DFT results

r²SCAN+U, quasi-harmonic to first order, at constant pressure run on Al3 Cr1 O6 [R3] finished: heat capacity at constant pressure at 300 K by r2SCAN+U = 165 J/(mol K)